Compound  Theory  Remark  two-dimensional carrier density n2D [10¹²/cm²]  φb,mean [eV]  Lowest buckling distance among the nitride planes [Å]  Electron gas depth [Å]  Subband level spacing ΔE_sub [eV]
NbN on nitride planes Al·Al·Al·Al·Al·Al·Al·Al·Al·Al on GaN at +0% strain, In in channel plane 4  Ours   (LDA)  planes in order from the GaN  31.9  1.68  0.54  7.34  1.00
TaC on nitride planes Al·Al·Al·Al·Al·Al·Al·Al·Al·Al·Al on GaN at −2% strain, In in channel plane 2  Ours   (PBE)  planes in order from the GaN  18.8  2.12  0.61  3.80  1.01